AuBaPtSb2 in P21/m; r2SCAN+rVV10; ε2^inter(0.5 eV) 52; ε2^inter(0.75 eV) 39; ε2^inter(1 eV) 28; ε2^inter(1.25 eV) 18; ε2^inter(1.5 eV) 16; ε2^inter(2 eV) 11
BaRhSn(0 1 0) surface in Pnma; DFT-r2SCAN; surface energy per unit area 0.43 J/m^2
InN4Sc2Y in Cmmm, under biaxial strain of -0.5% in the (001) plane; DFT-r2SCAN; lowest zone-center optical phonon frequency (negative if imaginary) 131.8 1/cm
sigma-phase Nb2Pt; DFT-r2SCAN; mass density 12.41 g cm⁻³; signed distance to the hull of all other phases (positive above) 4 meV per atom; E_coh 6.72 eV atom⁻¹; DOS at the Fermi level 0.93 per eV per atom
CdCoRuV in P4mm; mBEEF; ΔHf -0.05 eV atom⁻¹
BiKSTe in R3m; DFT-r2SCAN; calculated largest eigenvalue gap in the neighborhood of the Fermi level 1.748 eV; calculated E_LUMO − E_HOMO 1.748 eV
LiCa2PuTe4 in P2/m; r2SCAN+rVV10; electron DOS mass mde 12 m0; 300 K effective density of conduction-band states NC 1.1e+21 per cm³; separation between the lowest conduction band and the next one of the same spin 0.05 eV; hole effective mass 0.52 m0; density-of-states mass md* for holes 0.56 m0; effective density of states at the valence band edge at 300 K 1.1e+19 per cm³
AuPSr2 in R3m; DFT-PBEsol (remark: without LO-TO splitting); highest phonon wavenumber at q = 0 (without LO–TO splitting) 219 1/cm
Ge6Np4Ru7 in Im-3m; DFT-r2SCAN; mass density 12.1 g cm⁻³
Ca2OPo in P4/nmm; DFT-r2SCAN; ΔHf -2.41 eV atom⁻¹
CrF6Mg in R-3; r2SCAN+U; mean discharge potential against lithium with a lower cut-off of 1.5 V 3.02 V; gravimetric Li capacity (1.5 V lower cut-off) 563 mAh/g; ΔV/V0 after Li uptake to a lower cutoff of 1.5 V 13 %
CsKCeF6 in P-31c; DFT-r2SCAN; volume 24.5 Å³/atom
AuSr in Pnma; DFT-r2SCAN; product of resistivity and electron mean free path along the least favourable axis 29.8 ×10⁻¹⁶ Ω m²
Co5GaMn4 in P4/mmm; DFT-r2SCAN; bulk modulus B 191 GPa
AsBiOSr4 in I4mm; r2SCAN+rVV10; maximum phonon wavenumber 413 1/cm; highest Γ-point LO phonon wavenumber 356 1/cm; mean vibrational frequency 137 1/cm; Debye temperature ΘD based on the mean phonon frequency ⟨ω⟩ 263 K; maximum phonon gap 37 1/cm; phonon zero-point energy EZP 25.5 meV per atom
C10H11ClN3O4P in P-1; r2SCAN + SOC; r²SCAN energy gap with spin-orbit interaction 2.82 eV
Y2OsNiGe4 in Amm2; SevenNet-0 (machine-learned potential) (remark: doubtful: it relaxed to a cell whose proportions differ from the given one's by over 8%); ΔHf -0.62 eV atom⁻¹
Cl4O2PuRb2 in C2/m; DFT-HSE06; calculated VBM–CBM gap 2.75 eV
Al12Co3NiTa8 in R-3m, P = 10 GPa; DFT-PBEsol; calculated VBM–CBM gap 0.00 eV
O3Rb3SeV in R3c; r2SCAN+rVV10 shifted to the HSE06 gap; refractive index n (λ → ∞) 1.82; optical permittivity ε_opt 3.31; index of refraction at 589 nm 1.88; birefringence in the long-wavelength limit 0.064; birefringence (λ = 589 nm) 0.099; constringence 20
Mo3S8V in P-6m2, P = 4.5 GPa; PBEsol+DMFT; calculated VBM–CBM gap 0.00 eV
Cu2InLaSi in P4/nmm; DFT-r2SCAN; calculated VBM–CBM gap 0.00 eV
Sr2Cu3AuSb4 in P-4m2; DFT-r2SCAN; strontium 4d density of states at the Fermi energy per eV per strontium atom 0.19; copper 3d density of states at the Fermi energy per eV per copper atom 0.14; gold 5d density of states at the Fermi energy per eV per gold atom 0.14; antimony 5s density of states at the Fermi energy per eV per antimony atom 0.034; antimony 5p density of states at the Fermi energy per eV per antimony atom 0.47
Na2AgBr3 in Immm; r2SCAN+rVV10; electron effective mass along a 0.30 m0; electron effective mass along b 0.32 m0; electron effective mass along the c axis 0.34 m0